[rev-vdW-DF2] Nb1 Si6 W2 (space group No. 21): density of states within about 0.2 eV of the Fermi level = 0.245 states/eV per atom